Computed values

MgTi2B6 (C2/m, #12) by r²SCAN => conventional cell volume (36 atoms) 316.8 Å³
GeSi2N4 (Pm, #6) by PET-OMAD-S (machine-learned potential) => conventional cell volume (Z = 2) 155.3 Å³
HfTaSi2 (R-3m) by r²SCAN => conventional cell volume (hexagonal axes, 12 atoms) 214.7 Å³, volume per atom 17.89 Å³
CsReN2F2 (C2/c, #15) by PET-OMat-S+D3(BJ) (machine-learned potential) => conventional cell volume 463.6 Å³, number of formula units Z 4
Li5Cu (Amm2, #38) by GGA-PBEsol => conventional cell volume 195.2 Å³, number of formula units Z 2, volume per atom 16.26 Å³
Sc3MnRu4 (P4/mmm, #123) by r²SCAN => conventional cell volume 124.4 Å³, number of formula units Z 1
Mg2Ga2S5 (P-3m1, #164) by r²SCAN+rVV10 => conventional cell volume 179.5 Å³, number of formula units Z 1
Ca2Pd3Au (R-3m, #166) by r²SCAN+SOC => conventional cell volume (hexagonal axes, 18 atoms) 347.3 Å³
Ta2O5 (Cmmm) by rev-vdW-DF2 => conventional cell volume (14 atoms) 192.2 Å³, volume per atom 13.73 Å³
Y2In2AlGaN6 (Pm) by GGA-PBE => conventional cell volume 147.8 Å³, number of formula units Z 1
B2Al3AsSb4 (Cm) by GGA-PBEsol => conventional cell volume 464.2 Å³, number of formula units Z 2
rutile MoO2 (P42/mnm) by GGA-PBEsol => conventional cell volume 67.50 Å³, number of formula units Z 2
NaCl-type TlBr by HSE => conventional cell volume (Z = 4) 308.4 Å³
wolframite-type MnMoO4 by r²SCAN+D4 => conventional cell volume (Z = 2) 132.8 Å³
rock-salt CdS by r²SCAN+rVV10 => conventional cell volume 159.9 Å³, number of atoms in the cell 8
Hf4NbMoC6 (C2/m, #12) by BEEF-vdW => conventional cell volume (Z = 2) 286.0 Å³, volume per atom 11.91 Å³
In4AsPSb2 (Cm) by optB88-vdW => conventional cell volume 509.2 Å³, number of formula units Z 2
CuAl5Se8 (F-43m, #216) by SevenNet-l3i5 (machine-learned potential) => conventional cell volume (Z = 4) 1202 Å³
Sr2ScNbO6 (I4/m, #87) by r²SCAN => conventional cell volume 263.1 Å³, number of atoms in the cell 20, volume per atom 13.15 Å³
Pb6CdSe7 (I4/mmm, #139) by r²SCAN => conventional cell volume 803.7 Å³, number of formula units Z 2
PdPtGe (P6_3mc, #186) by GGA-PBEsol => conventional cell volume 93.85 Å³, number of formula units Z 2
TiSi (Cmmm, #65) by GGA-PBEsol => conventional cell volume (Z = 2) 56.88 Å³
Tb2MgNi9Ga3B3 (R-3m, #166) by r²SCAN => conventional cell volume (hexagonal axes, Z = 6) 1358 Å³, volume per atom 12.57 Å³
Rb2MgPb (P4/nmm) by r²SCAN => conventional cell volume 389.8 Å³, number of formula units Z 2